Calculated properties

Crystal	Symmetry	System	Method	Remark	Result
trigonal YAl2B2O9H3	P3	-	HSE06 with spin-orbit coupling	-	calculated energy gap 7.39 eV
rhombohedral AuCrTe2 (gold chromium telluride)	R-3m	-	r2SCAN+rVV10	-	Néel temperature 104 K; mean-field estimate of the ordering temperature 218 K; Curie-Weiss temperature θCW 194 K; width of the magnon spectrum 62 meV; speed of the fastest magnons 2.4 km s⁻¹; lowest magnon velocity 1.7 km s⁻¹
Cu3In2O6	C2/m	-	HSE06 hybrid DFT	-	calculated smallest valence-to-conduction band separation at the same k-point 2.92 eV; mass density 6.42 g/cm3; formation energy ΔEcp relative to the most competing phases 82 meV atom⁻¹
rhombohedral TlAgSr2I6 (thallium silver strontium iodide)	R3	-	r2SCAN+rVV10	-	average volume per atom 42.2 A^3/atom
tetragonal Sr-Mg-Ag compound SrMgAg5	I-4m2	(001) biaxial strain, ε = +1%	HSE06 hybrid DFT	-	N(E) within ~0.2 eV of EF 0.348 states/eV per atom; energy difference ΔE with respect to the unstrained lattice 1.329 meV atom⁻¹; half-trace of the in-plane stress tensor (compression negative) 1.058 GPa
tetragonal TiZr4SiSb2	I4/mcm	-	r2SCAN meta-GGA	metallic, and in good metals electrons carry most of the heat	Pugh's ratio B/G 1.90; speed of longitudinal sound waves 5.54 km s⁻¹; transverse wave speed cT 3.08 km s⁻¹; average sound speed v_avg 3.43 km s⁻¹; TD 375 K; κL,min 0.88 W/(m K)
12H-Ru2Mn2Ba6Na2O17	-	-	r2SCAN+U	-	average electron effective mass 6.30 m_e
Cd0.375Zn0.625GeAs2	I-42d	substitutionally disordered alloy	HSE06 hybrid DFT	-	calculated energy gap 0.85 eV
trigonal AlNH3PO4	P3	-	r2SCAN+D4	-	mass density 2.01 g/cm3; formation energy ΔEcp relative to the most competing phases 30 meV atom⁻¹
lepidocrocite (FeO2H)	Cmc21	-	r2SCAN+U+rVV10	-	number of 3d electrons per iron atom in filled states 5.6; centroid of the occupied Fe 3d PDOS (E_VBM = 0) -5.68 eV; number of 2p electrons per oxygen atom in filled states 5.2; centroid of the occupied O 2p PDOS (E_VBM = 0) -3.22 eV; number of 1s electrons per hydrogen atom in filled states 0.3; centroid of the occupied H 1s PDOS (E_VBM = 0) -6.51 eV
tetragonal Y-Ni-Ga compound Y5Ni2Ga	I4/mcm	-	r2SCAN meta-GGA	-	magnetic moment on the gallium atom 0.04 μ_B
SbB3O6	C2	-	HSEsol	-	average volume per atom 10.9 A^3/atom
orthorhombic LiZn(CO3)(OH)	Pmn21	Er replacing Li (Er(Li)), under the most favorable growth conditions for the defect	r2SCAN with HSE06 band edges	further charges may be stable	energy of defect formation with the Fermi level at the gap centre 3.08 eV
Li3Tl3VCl8	R-3m	-	HSE06 hybrid DFT	-	calculated smallest valence-to-conduction band separation at the same k-point 1.74 eV; calculated Eg^SOC 1.53 eV
trigonal Ta-Mn compound TaMn3(10-10)	P3m1	-	r2SCAN meta-GGA	-	surface energy σ 2.27 J m⁻²
orthorhombic NaCuTiS3 (sodium copper titanium sulfide)	Pnma	n-type carriers	r2SCAN with spin–orbit coupling	The undoped crystal's own electrons and holes change the coefficient by 10 μV/K or more up to 10¹⁸ per cm³ at 300 K, up to 10²⁰ at 600 K and up to 10²⁰ at 900 K, and the second set's often at heavier doping and lower temperature too. Those values, of which some even have their sign reversed, hang on the gap, and on giving electrons and holes the same relaxation time. r2SCAN usually makes a gap too narrow. HSE06 gives these bands a gap of 0.96 eV	peak τ-scaled power factor σS²/τ at 300 K 12 ×10¹⁰ W/(m K² s); peak τ-scaled power factor σS²/τ at 600 K 19 ×10¹⁰ W/(m K² s); peak τ-scaled power factor σS²/τ at 900 K 24 ×10¹⁰ W/(m K² s)